At the DFT (PBEsol) level, trigonal Ba₃Hf₂MnO₉ [#164] shows a conventional cell volume of 198.5 Å³ and a number of formula units Z of 1.
According to MACE-MPA-0 (machine-learned potential), monoclinic ordered Sc₀.₇₅In₀.₂₅N [#12] has a conventional cell volume (16 atoms) of 188.1 Å³.
According to WC, trigonal BAl₂P₂As [#156] has a conventional cell volume (Z = 2) of 218.6 Å³.
At the PET-OMAD-S (machine-learned potential) level, orthorhombic ZrTa₂C₃ [#71] shows a conventional cell volume of 137.2 Å³ and a number of formula units Z of 2.
At the BEEF-vdW level, orthorhombic PdNi₂AgSn₂ [#65] shows a conventional cell volume of 226.4 Å³ and a number of formula units Z of 2.
According to r2SCAN+rVV10, orthorhombic SCl₂ [#19] has a conventional cell volume of 604.3 Å³ and a number of atoms in the cell of 24.
According to DFT (PBEsol), orthorhombic Cd₃Mg₃S₅Se [#25] has a conventional cell volume of 229.2 Å³, a number of formula units Z of 1 and a volume per atom of 19.10 Å³.
According to r2SCAN+rVV10, monoclinic Bi₂CrS₄ [#12] has a conventional cell volume of 689.6 Å³, a number of atoms in the cell of 28 and a volume per atom of 24.63 Å³.
According to SevenNet-0 (machine-learned potential), rhombohedral Ir₆Pb₅Ge [#155] has a conventional cell volume (hexagonal axes, 36 atoms) of 751.1 Å³.
According to SG4, rhombohedral Mg₂CdSnS₄ [#160] has a conventional cell volume (hexagonal axes) of 467.6 Å³ and a number of atoms in the cell of 24.
According to PET-MAD-S 1.6 (machine-learned potential), Ti2Nb5Pd [I4/mmm] has a conventional cell volume of 275.4 Å³, a number of formula units Z of 2 and a volume per atom of 17.21 Å³.
At the r2SCAN meta-GGA level, hexagonal TaMo₃N₆ [#193] shows a conventional cell volume of 221.8 Å³ and a number of formula units Z of 2.
According to DFT (PBEsol), monoclinic Ti₃NbAl₈ [#8] has a conventional cell volume (24 atoms) of 376.1 Å³ and a volume per atom of 15.67 Å³.
According to r2SCAN meta-GGA, cubic Zn₃AlSe₄ [#215] has a conventional cell volume of 191.2 Å³ and a number of formula units Z of 1.
At the DFT (PBEsol) level, InAl5N6 [P31m] shows a conventional cell volume (Z = 1) of 134.1 Å³ and a volume per atom of 11.18 Å³.
According to r2SCAN meta-GGA, tetragonal Ti₅Se₄ [#87] has a conventional cell volume (18 atoms) of 327.6 Å³ and a volume per atom of 18.20 Å³.